Simulation summary

With PBEsol, we obtain for orthorhombic As1 Mg3 P1 [Pmm2] (under biaxial strain of -1.5% in the (010) plane) (remark: doubtful) a total (electronic + ionic) dielectric constant of 12.8.